Computed values

r²SCAN gives SrFeAl2 (P21/m) a cell volume V (8 atoms) of 178.4 Å³ and a volume per atom of 22.30 Å³.

SevenNet-l3i5 (machine-learned potential) gives L21 TiNi2Ga a volume of the conventional unit cell of 204.1 Å³ and a number of atoms in the cell of 16.

MACE-MPA-0 (machine-learned potential) predicts that AlGa (P4/mmm) has a unit cell volume (2 atoms) of 34.48 Å³.

r2SCAN+rVV10 gives K2TlAs (Pbcm) a volume of the conventional unit cell (16 atoms) of 514.7 Å³.